DFT results

crystal & symmetry & method & constant-volume heat capacity (Cv, 50 K) [J/(mol K)] & constant-volume heat capacity (Cv, 100 K) [J/(mol K)] & constant-volume heat capacity (Cv, 200 K) [J/(mol K)] & constant-volume heat capacity (Cv, 298 K) [J/(mol K)] & constant-volume heat capacity (Cv, 600 K) [J/(mol K)] & constant-volume heat capacity (Cv, 1000 K) [J/(mol K)] \\
\hline
ZnCo$_2$F$_6$ & P$\bar{3}$1m & r²SCAN+U & 29.7 & 89.1 & 163.8 & 192.6 & 216.0 & 221.4 \\
MgAgP & F$\bar{4}$3m & r2SCAN & 23.7 & 45.3 & 63.9 & 69.6 & 73.5 & 74.4 \\
Sr$_4$BiO$_6$ & R$\bar{3}$c & r2SCAN & 65 & 145 & 220 & 246 & 267 & 272 \\
Ca5Si2N6 & C2/c & r2SCAN & 31 & 95 & 187 & 238 & 296 & 313 \\